With r²SCAN, we obtain for the Fe1 Si1(0 0 1) surface (P2_1/c) a work function of 4.5 eV.
Calculations on the Al2 Fe3 Si4(1 1 2) surface (Cmcm) (spin polarization neglected) with r²SCAN yield a work function of 4.5 eV.
With HSE06, we obtain for a neutral Te vacancy (next to 3 Pd and 1 Ta) in a sheet of TaPdNiTe3 (36-atom cell) (remark: doubtful) a work function of 4.7 eV.
With r²SCAN, we obtain for the Au1 Mg2(1 0 0) surface (Pnma) (outermost layer Mg, subsurface Mg and Au) a work function of 3.5 eV.